HSE06 hybrid DFT run on Ga₂Te₅ (digallium pentatelluride) in #87 finished: G_VRH = 16.55 GPa, Young's modulus E in the Hill approximation = 36.76 GPa, C11 = 38.43 GPa, C12 = -6.59 GPa, C13 = 6.73 GPa, C33 = 61.24 GPa
HSE06+SOC run on Li2P2S6 in C2/m, holes finished: thermopower S with 1e+18 carriers/cm³ at 900 K = 759 uV/K, thermopower S with 1e+19 carriers/cm³ at 900 K = 561 uV/K, thermopower S with 1e+20 carriers/cm³ at 900 K = 365 uV/K, thermopower S with 1e+21 carriers/cm³ at 900 K = 180 uV/K
r2SCAN with HSE06 band edges run on TiC/Si(111) interface (remark: this method failed its lab check) finished: n-type SBH = 0.44 eV, p-type SBH = 0.68 eV
r2SCAN meta-GGA run on Hf₃Ni₂AuZn₃ in #189 finished: EFG tensor eigenvalue V_zz for Ni = 6.78 ×10²¹ V/m², Ni-site field-gradient asymmetry parameter = 0.00